CsSrH3 (space group Pm-3m)
functional: r²SCAN
compression modulus: 21 GPa